Computed values

Compound & Space group & Functional & Cell volume per atom [Å^3/atom] \\
\hline
Ti6GaSi & Pm-3 & HISS & 15.8 \\